DFT results

BiCl3 in P21/c by r²SCAN+D4 => density ρ 4.98 g/cm^3; vs observed: BiCl3 (phase not stated): density = 4.76 g/cm³